Calculated properties

Nb2PtAl (space group P4/mmm, #123) / DFT (r2SCAN) / field gradient Vzz (Nb) -3.54 ×10²¹ V/m² / field gradient's asymmetry (Nb) 0.17 / quadrupole coupling size (Nb) 27.4 MHz / highest NQR line (Nb) 4.56 MHz / field gradient Vzz (Al) -2.04 ×10²¹ V/m² / field gradient's asymmetry (Al) 0.00
Cd5OS4 (space group I-4m2, #119) / r2SCAN + spin-orbit coupling (remark: The undoped crystal's own electrons and holes change the coefficient by 10 μV/K or more up to 10¹⁸ per cm³ at 900 K, and the second set's often at heavier doping and lower temperature too. Those values hang on the gap, and on giving electrons and holes the same relaxation time. r2SCAN usually makes a gap too narrow) / undoped Seebeck coefficient with scattering by density of states (900 K) -595 μV/K
Cs3Fe2Br9 (space group P63/mmc, #194) / r2SCAN+U+rVV10 / rms displacement along one axis at 0 K (Cs) 0.051 Å / rms displacement along one axis at 0 K (Fe) 0.051 Å / rms displacement along one axis at 0 K (Br) 0.053 Å
RbMgAsI6 (space group P312, #149), hydrogen at an interstitial site (H_i), optimal growth conditions for forming the defect / r2SCAN+rVV10 with HSE06 band edges / formation energy with Fermi level in mid gap 1.16 eV
K2Cu(CO3)(PO4) (space group P-1, #2) / DFT (r2SCAN) / energy above hull 40 meV/atom / cohesive energy 4.84 eV/atom / density 2.72 g/cm³
amorphous Si15Se85 / r2SCAN+rVV10 (remark: a learned potential made the glass; its conductivities tend to be high) / Cahill-Pohl minimum thermal conductivity at 300 K 0.23 W/(m K) / Cahill-Pohl minimum thermal conductivity at high temperature 0.23 W/(m K) / longitudinal speed of sound 2.01 km/s / transverse speed of sound 1.07 km/s
YCuGe (space group P63/mmc, #194) / r2SCAN+rVV10 / density 6.59 g/cm³ / energy above competing phases -56 meV/atom / cohesive energy 4.96 eV/atom / states at Fermi level 0.31 per eV per atom
La2Fe5Co12 (space group R-3m) / DFT (r2SCAN) / energy of formation -0.01 eV/atom
La2IrS (space group R-3m, #166) / r2SCAN+rVV10 / shear modulus 36.1 GPa / Young's modulus 94.5 GPa / Poisson ratio 0.31 / density 7.98 g/cm³ / hydrostatic bulk modulus 81.8 GPa / universal anisotropy index 0.54
InTeBr (space group P21/c, #14) / hybrid DFT (HSE06) / theoretical band gap 2.52 eV
NaRuO3 (space group P21/m, #11) / PBEsol+SOC / density of states within about 0.2 eV of the Fermi level 0.511 states/eV per atom / largest spin moment on one atom 0.577 μB / largest orbital moment on one atom, in size 0.020 μB
Ca3Mg2Cu2Sb4 (space group P-3m1) / hybrid DFT (HSE06) / theoretical least direct gap 1.61 eV
Ti5WZn2 (100) surface (space group I4/mmm, #139), 4.5 Å slab / HISS / work function 4.30 eV
Sn4Sb2Te (space group R-3m, #166) / HSE06 with spin-orbit coupling / band gap by HSE06 with spin-orbit coupling 0.00 eV / inversion energy by HSE06 (negative if inverted) -0.96 eV / topological band gap by HSE06 0.00 eV
YGaSi (space group P63/mmc, #194) / DFT (r2SCAN) / states at the Fermi level per eV per atom of its element (Y 4d) 0.26 / states at the Fermi level per eV per atom of its element (Ga 4s) 0.048 / states at the Fermi level per eV per atom of its element (Ga 4p) 0.10 / states at the Fermi level per eV per atom of its element (Si 3p) 0.074
K2Cu2IrO6 (space group R-3m, #166) / r2SCAN+U / states at the Fermi level per eV per atom of its element (Cu 3d) 0.25 / states at the Fermi level per eV per atom of its element (Ir 5d) 1.22 / states at the Fermi level per eV per atom of its element (O 2p) 0.34
Co5WSi4 (space group P4/mmm, #123) / PBEsol+SOC / density of states within about 0.2 eV of the Fermi level 0.763 states/eV per atom / largest spin moment on one atom 0.596 μB / largest orbital moment on one atom, in size 0.024 μB
CdNiSnO4 (space group Imma) / r2SCAN+U / largest spin moment within a sphere 1.70 μB / best other order less best altermagnet -8.1 meV per magnetic atom
Sr2ZnP2 (space group Cmc21, #36) / r2SCAN+rVV10 / elastic constant (C11) 119 GPa / elastic constant (C12) 36.2 GPa / elastic constant (C13) 31.4 GPa / elastic constant (C22) 65.1 GPa / elastic constant (C23) 42.1 GPa / elastic constant (C33) 73.8 GPa
Y2PS (space group P4/mmm, #123) / DFT (r2SCAN) / interband ε2 (3 eV) 4.5 / interband ε2 (5 eV) 7.0
BaScPt2Ga2 (space group P-3m1, #164) / DFT (r2SCAN) / interband ε2 (3 eV) 13 / interband ε2 (5 eV) 7.2
Mg2HgCdSe4 (space group P3, #143) / hybrid DFT (HSE06) / theoretical band gap 1.68 eV
Mg3SSe2 (010) surface (space group Cc, #9), 18.6 Å slab / DFT (PBEsol) / theoretical band gap 2.75 eV
Ba2SrSn6 (space group P-31m, #162) / DFT (r2SCAN) / net moment 0.00 μB/atom